Simulation summary

r2SCAN run on SrAl2As2O7 (R32) finished: n (E ⊥ c) = 1.745, n (E ∥ c) = 1.651
r2SCAN run on magnesium mercury sulfide (MgHg2S3) (Cmc21) finished: refractive index for light polarized along the a axis = 2.492, nb = 2.502, n (E ∥ c) = 2.521
r2SCAN run on BiGa2OF7 (Imm2) finished: refractive index for light polarized along the a axis = 1.584, nb = 1.629, n (E ∥ c) = 1.622
r2SCAN and r2SCAN+rVV10 run on BaAu2SiSe3S (P1) finished: refractive index for light polarized at θ = 30° from z and φ = 86° from x = 2.438, refractive index for light polarized at θ = 60° from z and φ = −84° from x = 2.541, refractive index for light polarized at θ = 86° from z and φ = −177° from x = 2.719
r2SCAN run on La4O4Se3 (Amm2) finished: refractive index for light polarized along the a axis = 3.319, nb = 2.313, n (E ∥ c) = 2.234
r2SCAN run on lead titanium oxide (Pb3TiO5) (P21) finished: refractive index for light polarized at θ = 31° from z and φ = 180° from x = 2.186, nb = 2.263, refractive index for light polarized at θ = 59° from z and φ = 0° from x = 2.277
r2SCAN run on Na4SnS4 (sodium tetrathiostannate) (P-421c) finished: n (E ⊥ c) = 1.961, n (E ∥ c) = 1.934
r2SCAN run on strontium bismuth aluminum oxide (SrBi2Al2O7) (R32) finished: n (E ⊥ c) = 1.899, n (E ∥ c) = 1.755